First-principles data

[r2SCAN+U+rVV10] CsLiMnI4 [P21/m, No. 11]: energy above the hull (EAH) = 48 meV/atom, crystal density = 4.20 g cm⁻³, DFT+SOC formation energy = -1.225 eV/atom
[DFT (r2SCAN)] LiPr2OsO6 [P21/c, No. 14] (remark: 4f levels left out): energy above the hull (EAH) = 0.0 meV/atom, crystal density = 7.76 g cm⁻³, total magnetic moment μ_tot excluding 4f electrons = 0.00 μB per formula unit, DFT+SOC formation energy = -2.637 eV/atom
[r2SCAN+rVV10] diamminedichloroplatinum(II) [P-1, No. 2]: energy above the hull (EAH) = 44 meV/atom, cohesion energy = 3.53 eV/atom, crystal density = 4.01 g cm⁻³, DFT+SOC formation energy = -0.580 eV/atom [expt.: density 3.738 g/cm³ (cis), formation enthalpy -467.4 kJ/mol (298 K, cis isomer)]
[DFT (r2SCAN)] sodium aluminum molybdate [P-3m1, No. 164]: energy above the hull (EAH) = 8 meV/atom, cohesion energy = 5.62 eV/atom, crystal density = 3.68 g cm⁻³ [expt.: NaAlMo2O8 (monoclinic, C2/c): density 3.638 g/cm³ (theoretical density from crystal structure)]
[r2SCAN+rVV10] Pb3TeSe2 [C2/c, No. 15]: energy above the hull (EAH) = 16 meV/atom, cohesion energy = 3.46 eV/atom, crystal density = 8.18 g cm⁻³, DFT+SOC formation energy = -0.493 eV/atom
[r2SCAN+rVV10] KBa4As3O [I4/mcm, No. 140]: energy above the hull (EAH) = 0.0 meV/atom, cohesion energy = 4.03 eV/atom, crystal density = 4.95 g cm⁻³
[r2SCAN+U] Cu2NiTaO6 [P1, No. 1]: energy above the hull (EAH) = 85 meV/atom, crystal density = 7.43 g cm⁻³, DFT+SOC formation energy = -1.643 eV/atom
[DFT (r2SCAN)] Cd2RhF8 [C2/m, No. 12]: energy above the hull (EAH) = 9 meV/atom, cohesion energy = 3.46 eV/atom, crystal density = 5.55 g cm⁻³
[DFT (r2SCAN)] Ca2LaRuO6 [Pc]: energy above the hull (EAH) = 0.0 meV/atom, cohesion energy = 5.86 eV/atom, crystal density = 5.22 g cm⁻³
[r2SCAN+rVV10] Ca11GaSb9 [Iba2, No. 45]: energy above the hull (EAH) = 0.0 meV/atom, cohesion energy = 3.67 eV/atom, crystal density = 4.37 g cm⁻³, DFT+SOC formation energy = -1.167 eV/atom [expt.: density 4.355 g/cm³ (orthorhombic, 130 K, from X-ray cell)]
[r2SCAN+U] Ca2Cu3O4Br2 [I4/mmm, No. 139]: energy above the hull (EAH) = 22 meV/atom, crystal density = 4.44 g cm⁻³
[r2SCAN+rVV10] C11H9ClO4 [P21, No. 4]: energy above the hull (EAH) = 302 meV/atom, cohesion energy = 5.02 eV/atom, crystal density = 1.69 g cm⁻³
[r2SCAN+U] KZnFeF6 [Imma]: energy above the hull (EAH) = 35 meV/atom, crystal density = 3.29 g cm⁻³
[r2SCAN+rVV10] Na2NdBiTe4 [P2/m] (remark: 4f levels left out): energy above the hull (EAH) = 8 meV/atom, crystal density = 5.79 g cm⁻³, DFT+SOC formation energy = -1.066 eV/atom
[DFT (r2SCAN)] RbY(SeO4)2 [P-3]: energy above the hull (EAH) = 14 meV/atom, cohesion energy = 4.41 eV/atom, crystal density = 3.58 g cm⁻³
[DFT (r2SCAN)] Na2PdPtO4 [P2/m, No. 10]: energy above the hull (EAH) = 32 meV/atom, cohesion energy = 4.04 eV/atom, crystal density = 7.13 g cm⁻³, DFT+SOC formation energy = -1.138 eV/atom